First-principles data

At the r2SCAN+rVV10 level, orthorhombic AgLa5Te4 (No. 71) shows a volumetric mass density of 6.56 g/cc, an energy above the lowest-energy combination of other phases of 31 meV per atom, a cohesive energy of the solid of 4.92 eV per atom and an electronic DOS g(EF) of 0.64 per eV per atom. At the DFT-r2SCAN level, cubic FNPbSnSr6 (No. 216) shows a heat of formation of -1.34 eV per atom. At the DFT-r2SCAN level, trigonal ordered Hg0.5Zn0.5Te (No. 156) shows an average volume per atom of 32.0 A^3/atom. According to DFT-HSE06, monoclinic Br3CuLiNa (No. 11) has a calculated minimum direct band gap of 3.35 eV and a calculated band gap including spin-orbit coupling of 3.34 eV. According to DFT-r2SCAN, La12Ni5Al (Immm) has a per-atom electron population of the occupied Al(3p) states of 2.2 and a DOS-weighted average of E − EF over occupied Al 3p states of -1.19 eV. According to DFT-r2SCAN, the 119Sn Mössbauer spectrum of Ag2SnSe2 (R-3m) has a δ(Sn) relative to CaSnO3 or SnO2 of 3.71 mm/s, a Sn quadrupole splitting of -0.21 mm/s, a main component Vzz of the EFG tensor at Sn of 2.55 ×10²¹ V/m² and an electric field gradient asymmetry η at the tin nucleus of 0.00. At the DFT-r2SCAN level, orthorhombic BaGe2Ru2 (No. 70) shows a λ of 0.20, a relative contribution of the three lowest phonon branches to λ of 21 %, a superconducting critical temperature Tc of 0.00 K, a superconducting Tc from anisotropic theory of 0.00 K, a renormalized Sommerfeld coefficient γ0(1 + λep) of 4.7 mJ/(K² mol of formula units) and a spin-summed Fermi-level DOS of 0.33 per eV per atom. According to DFT-r2SCAN, hexagonal BaCuPt (No. 187) has a heat of formation of -0.51 eV per atom. At the r2SCAN+U level, rhombohedral F6FeIn (No. 148) (temperature: 600 K) shows a phonon frequency below which 50% of the heat is carried of 58 cm^-1 and a phonon frequency below which 90% of the heat is carried of 250 cm^-1. According to DFT-PBEsol, Cu5Au5Sn2 (P2) has an average volume per atom of 15.5 A^3/atom. According to r2SCAN + SOC, electron transport in triclinic C10H12CdN4O4 (No. 2) has a S (600 K, doping 1e+18 cm⁻³) of -726 uV/K, a S (600 K, doping 1e+19 cm⁻³) of -527 uV/K, a S (600 K, doping 1e+20 cm⁻³) of -329 uV/K and a S (600 K, doping 1e+21 cm⁻³) of -130 uV/K. According to DFT-r2SCAN, β-osmium tetraphosphide (No. 2) has an elastic shear modulus of 126 GPa, a tensile modulus of 304 GPa, a Poisson ratio (ν) of 0.21, a volumetric mass density of 6.66 g/cc, a bulk modulus of elasticity of 173 GPa and an AU of 0.47. Measurements on it find a density of 6.73 g/cm³ (h (triclinic), 298 K, X-ray density). According to DFT-PBEsol, rhombohedral Ca4Se5Zn (No. 166) has a hole effective mass (harmonic mean over directions) of 0.387 m_e. At the PBEsol+SOC level, MnCu2TeO6 (R3) shows a near-Fermi-level density of states (DOS, window half-width ≈ 0.2 eV) of 0.542 states/eV per atom, a maximum local spin moment of 2.995 μ_B and a maximum absolute m_orb over all atomic sites of 0.059 μ_B. According to rVV10, monoclinic ordered Ni3Te0.5Se3.5 (No. 8) has an average volume per atom of 18.7 A^3/atom. According to r2SCAN with HSE06 band edges, Na on Rb's site in Rb2NaHoF6 (I4/m) has a ZPL of the conduction-band-to-defect transition (initial charge state +1) of 6.77 eV, a lattice relaxation energy for electron capture by the +1 charge state of 3.14 eV, a photoluminescence peak energy for radiative recombination of a conduction-band electron with the defect in charge state +1 of 3.63 eV and a full width at half maximum of the emission band at 300 K for electron capture at charge +1 of 1.06 eV. According to DFT-HSE06, triclinic Al(C4O4)(OH)·3H2O (No. 2) has a calculated E_gap of 4.45 eV. At the BEEF-vdW level, Mn3Pd (P-4m2) shows a near-Fermi-level density of states (DOS, window half-width ≈ 0.4 eV) of 1.043 states/eV per atom and a maximum local spin moment of 3.119 μ_B. According to r2SCAN+DMFT at 600 K with a fixed double counting, trigonal Fe7NiPtTa3 (No. 156) has a spectral weight on magnetic ions normalised to the total at the poorer edge of the DMFT energy gap, assigned 0 if there is no gap or a broad band sets it of 0.00 %. According to DFT-r2SCAN, tetragonal Be3Hf2O7 (No. 113) has an elastic shear modulus of 118 GPa and a tensile modulus of 298 GPa. At the DFT-r2SCAN level, tetragonal As2Pd7Zr (100) (No. 139) (4.0 Å thick film) shows a surface formation energy of 1.36 J m⁻². At the r2SCAN+rVV10 level, a-Ge10As5Te40Se45 (remark: a learned potential made the glass) shows a static dielectric constant κ of 20.2. At the DFT-r2SCAN level, Mg5Pd4In4 (I4/m) shows a CIE L* of 84, a redness (a*) of 4, a b* value of -3 and a chroma (C*ab) of 5. According to DFT-r2SCAN, tetragonal Al8Fe4Th (No. 139) has a R(450 nm) of 53 %, a R(550 nm) of 54 %, a R(633 nm) of 55 % and a R(650 nm) of 55 %. According to DFT-HSE06, triclinic C14H9Cu2N5S2 (No. 2) has a calculated E_gap of 2.21 eV. At the r2SCAN+rVV10 with HSE06 band edges level, Te vacancy in BiInTe2 (R3m) (site 3a at 0 0 0.59, in the growth that favours it most) (remark: further charges may be stable; The perfect crystal gains by a distortion that a defect or a carrier set off in another calculation, so it is probably unstable at 0 K, and these numbers are for the undistorted form) shows a defect formation energy of the +2 charge state for EF at the valence band edge of 1.51 eV, a defect formation energy of the +1 charge state for EF at the valence band edge of 1.41 eV and a defect formation energy of the 0 charge state for EF at the valence band edge of 1.02 eV. At the DFT-PBEsol level, a neutral O vacancy (site 3 of 4) in LiYbW2O8 (P2/c) (48-atom cell, from the pure elements) (remark: doubtful) shows an energy of formation of 1.74 eV. According to HSE06 + SOC, p-type transport in triclinic LiH4IO6·H2O (No. 2) has a S (600 K, doping 1e+18 cm⁻³) of 756 uV/K, a S (600 K, doping 1e+19 cm⁻³) of 557 uV/K, a S (600 K, doping 1e+20 cm⁻³) of 360 uV/K and a S (600 K, doping 1e+21 cm⁻³) of 166 uV/K. According to DFT-r2SCAN, a neutral Ge vacancy in Ca10Al6Ge9 (R-3m) (site 18h at 0.11 0.89 0.4, Ge-rich) has an energy of formation of 2.17 eV. At the DFT-r2SCAN level, tetragonal In3LaZn (No. 107) shows an average volume per atom of 24.9 A^3/atom. At the DFT-r2SCAN level, rhombohedral C3FS4Sc8 (No. 166) shows an average volume per atom of 15.2 A^3/atom. According to strained cells' stresses (r2SCAN), monoclinic AsBi3Se3 (No. 11) has a longitudinal modulus used as AMSET input of 38 GPa.